DFT results

We ran DFT-r2SCAN on Na2Zn(N3)4 (C2/m) and found that its volume is 14.3 Å³ per atom.